Calculated properties

| formula | symmetry | functional | result |
|---|---|---|---|
| MnCsCl3 | Pm-3m | DFT-LDA | unit cell volume 118.1 Å³; number of formula units Z 1 |
| Sn | P63/mmc | PET-OMAD-S (machine-learned potential) | unit cell volume 278.3 Å³; number of atoms in the cell 8; volume per atom 34.79 Å³ |
| Sc2O2Te | I4/mmm | DFT (PBEsol) | conventional cell volume (10 atoms) 158.5 Å³ |
| Co2CeLiP2 | P-3m1 | r2SCAN meta-GGA | unit cell volume 83.46 Å³; number of atoms in the cell 6; volume per atom 13.91 Å³ |
| SrCa3Ag8 | Cm | r2SCAN meta-GGA | unit cell volume (24 atoms) 567.7 Å³ |
| PbAl4Sb4S | R3m | HISS | conventional cell volume (hexagonal axes) 905.0 Å³; number of formula units Z 3; volume per atom 30.17 Å³ |
| VScBa2O6 | Fm-3m | DFT-LDA | cell volume V 499.3 Å³; number of formula units Z 4; volume per atom 12.48 Å³ |
| PtTiZr2Si4 | Pm | PET-OMat-S (machine-learned potential) | cell volume V (Z = 1) 130.3 Å³; volume per atom 16.29 Å³ |